Computed values

DFT-r2SCAN predicts that TaCuO₃ (C2/m, #12) has an average LO phonon energy of 71 meV.